Calculated properties

1. Te2O5 (#4): r2SCAN+rVV10 electron density-of-states effective mass 1.28 m₀, hole DOS mass 4.76 m₀, minimum energy separation to the next conduction band for states near the CBM 2.03 eV, m*e along the lightest axis 0.56 m₀, maximum directional electron effective mass 2.56 m₀, magnitude of the exchange splitting of the conduction band edge 0.00 eV
2. Ga3Al2O6(AsO4) (Pmn21): r2SCAN+rVV10 electron density-of-states effective mass 0.38 m₀, hole DOS mass 11.04 m₀, minimum energy separation to the next conduction band for states near the CBM 1.71 eV, m*e along the lightest axis 0.38 m₀, maximum directional electron effective mass 0.40 m₀, magnitude of the exchange splitting of the conduction band edge 0.00 eV